Calculated properties

Pd(PO4)(OH) in P-1 | r2SCAN shifted to the HSE06 gap | RI at 589 nm (vibration direction 15° from b): 2.51 | refractive index for 589 nm light polarised at an angle of 16° to the a-axis: 2.57 | 589 nm refractive index for polarization 17° off the c-axis: 2.66
ordered Ga0.5Al0.5N in No. 160, temperature: 300, grain: 20 | r2SCAN | κL along c at 300 K (r2SCAN-BTE): 117.09 W m⁻¹ K⁻¹
MoY2Ra3O9 in No. 164 | r2SCAN | V/N: 15.9 Å³ per atom
SrGeCl6 in No. 225 | PBEsol | incompressibility: 25 GPa